Simulation summary

Compound  Space group  Theory  Remark  Result
Hg2CdZnSe4  P-42m  DFT-r2SCAN  -  net magnetic moment 0.00 μB/formula unit
W2Si  Fddd  optB86b-vdW  -  net moment per formula unit 0.00 μB
rhombohedral CaLaIr4  R-3m, No. 166  DFT-r2SCAN  -  total magnetic moment 0.00 μB/formula unit
tetragonal MnNi2Al3  P4/mmm, No. 123  DFT-PBEsol  not the ground state  total spin moment per formula unit 1.97 μB
scheelite-type CaZnF4  -  r2SCAN+rVV10  -  total spin moment 0.00 μB per formula unit
Ta2ReC2  I4/mmm  DFT-PBEsol  -  magnetic moment 0.00 μB/formula unit
CoFe2Zn  P4mm  DFT-r2SCAN  another spin order may be lower  net moment 7.09 μB/formula unit
monoclinic CrAuSe4  P2/m, No. 10  DFT-HSE06  -  net magnetic moment 0.00 μB/formula unit
monoclinic Fe2RuNi  P2/m, No. 10  DFT-PBE  another spin order may be lower  total magnetization 4.65 μB per formula unit
Nb4CoGe3  I4/mcm  DFT-r2SCAN  the magnetic order is undecided  magnetic moment 0.00 μB per formula unit
Na2Co2SeO6  C2/m  DFT-r2SCAN  -  magnetic moment 0.00 μB per formula unit
rhombohedral NbMo6S8  R-3, No. 148  DFT-r2SCAN  -  net moment per formula unit 1.17 μB
Be2ZrF8  I-4m2  DFT-r2SCAN  -  net magnetic moment 0.00 μB per formula unit
rhombohedral In3Se2S2  R-3m, No. 166  r2SCAN+rVV10  -  magnetic moment 0.00 μB/formula unit
monoclinic Ti2Si2O7  C2/m, No. 12  DFT-HSE06  -  magnetic moment 0.00 μB per formula unit
orthorhombic manganese hexafluorozirconate  Imma, No. 74  DFT-r2SCAN  -  net moment per formula unit 0.00 μB
tetragonal MgMnSi  P4/nmm, No. 129  AM05+SOC  other calculations of this phase find no net moment  total spin moment 1.69 μB per formula unit
KOs2O6  C2/m  DFT-PBE  -  net moment 0.00 μB/formula unit
Ti2CrPt  Ama2  r2SCAN+rVV10  not the ground state; doubtful  total spin moment per formula unit 1.26 μB
orthorhombic Bi3GaSe6  Pnma, No. 62  r2SCAN+rVV10  -  total magnetization 0.00 μB per formula unit
monoclinic HfW2TiO8  P2/m, No. 10  DFT-PBEsol  -  total magnetization per formula unit 0.43 μB
trigonal VSnSe4  P-3m1, No. 164  RPBE  another spin order may be lower  net moment 1.11 μB/formula unit
tetragonal Ca3Sc2Cr2As2O5  I4/mmm, No. 139  DFT-PBEsol  -  net moment per formula unit 0.00 μB
ScCrFeB6  Imm2  DFT-PBE  -  magnetic moment 0.00 μB/formula unit
cubic Co4Al3Fe  Im-3m, No. 229  DFT (LDA)  -  total magnetic moment 4.95 μB per formula unit
triclinic AgMg2F7  P-1, No. 2  DFT-r2SCAN  -  magnetic moment 0.00 μB/formula unit
tetragonal MnIr4CuGe2  P4/mmm, No. 123  DFT-r2SCAN  not the ground state; doubtful  magnetic moment 0.00 μB per formula unit
Mn3Co3GaGe  P4mm  optB86b-vdW  another spin order may be lower  total magnetic moment 9.57 μB per formula unit
cubic CrMnCoSi  F-43m, No. 216  WC  doubtful  magnetic moment per formula unit 2.00 μB
monoclinic FeNpO4  P21/c, No. 14  r2SCAN+U  -  net moment 0.00 μB/formula unit
CsCo2Se2  I4/mmm  DFT-PBEsol  the magnetic order is undecided  magnetic moment 1.70 μB/formula unit
monoclinic yttrium pentaphosphide  P21/m, No. 11  r2SCAN+rVV10  -  magnetic moment 0.00 μB/formula unit